At the PBEsol+DMFT at 600 K with no U on the anions level, Pr₂Fe₂O₃S₂ [I4/mmm, #139] (remark: 4f levels left out) shows a threshold energy hν for an absorption coefficient of 5 per μm (insulator, DMFT) of 2.8 eV, an optical absorption coefficient α at λ = 633 nm (DMFT) of 0.9 per μm, a reflectivity at 633 nm (DMFT) of 21 %, an energy gap of the paramagnetic state in the DFT+DMFT calculation of optical properties of 1.5 eV and a solar-weighted absorptance of a 200 nm layer from dynamical mean-field theory of 22 %.